Calculated properties

Formula, Space group, Case, Theory, Distance from potassium to the furthest atom in its first coordination sphere [angstrom], Strain along the (001) plane normal [%]
K2NaH2F, Cm, under biaxial strain of -2.4% in the (001) plane, r2SCAN, 2.813, 1.617